{"compound": "Ca₃Ge₂P₄", "space_group": "P2₁/c", "system": "valence-band holes", "method": "HSE06 with spin–orbit coupling", "(S²σ/τ)_max at T = 600 K subject to abs(S) ≥ 100 μV/K [×10¹⁰ W/(m K² s)]": 7.8, "(S²σ/τ)_max at T = 900 K subject to abs(S) ≥ 100 μV/K [×10¹⁰ W/(m K² s)]": 14}
{"compound": "MgO₃Zn₂", "space_group": "Imm2", "system": "point defect Vac(Zn)", "method": "HSE06 hybrid DFT", "remark": "further charges may be stable", "(-/0) charge transition level above the VBM [eV]": 0.60, "(-/0) charge transition level below the CBM [eV]": 2.61}
{"compound": "Sc2HfCu", "space_group": "P4/mmm", "method": "r2SCAN meta-GGA", "unscreened intraband plasma energy [eV]": 3.77, "lowest principal unscreened plasma frequency [eV]": 2.99, "lowest plasmon energy [eV]": 14.39, "plasmonic FOM (−Re ε/Im ε) at 633 nm": 0.38, "solar-weighted absorptance of an optically thick sample [%]": 40, "luminous transmittance T_lum for a 10 nm thin film [%]": 35}
{"compound": "BaTiO₃(100) [P4mm]/Sr₃V₂O₈(0001) [R3̄m]", "method": "r2SCAN+rVV10 with HSE06 band edges", "valence band discontinuity ΔEv (positive if higher in BaTiO₃) [eV]": 0.674, "conduction band discontinuity ΔEc (positive if higher in BaTiO₃) [eV]": -1.27}